{"compound": "AlAsCdSe", "space_group": "Pca2₁", "method": "r²SCAN", "incompressibility [GPa]": 61}
{"compound": "HfOsPdSb₂Zr", "space_group": "Pmm2", "method": "r²SCAN", "incompressibility [GPa]": 147}
{"compound": "zinc-blende copper(I) bromide", "lab value": "bulk modulus 38.7 GPa", "method": "vdW-DF2", "incompressibility [GPa]": 35}
{"compound": "Ag₅La", "space_group": "P6/mmm", "method": "GGA-PBEsol", "incompressibility [GPa]": 93}